r²SCAN+rVV10 gives RhSc$_{6}$Te$_{2}$ (P-62m, #189) (remark: the magnetic order is undecided) a net magnetic moment of 0.95 μB/formula unit.